DFT results

At the GGA-PBEsol level, La₄O₄SSe (P2/m) shows a unit cell volume (Z = 1) of 196.6 Å³.